DFT results

[r2SCAN] YMgCo in C2/m: unit cell volume = 261.6 Å³, number of atoms in the cell = 12, volume per atom = 21.80 Å³